Computed values

Compound; Space group; Theory; Calculated band-gap energy [eV]
USnSe4; C2/m; HSE06; 0.0
rhombohedral InGa3PSb3; R3m, no. 160; r2SCAN; 0.2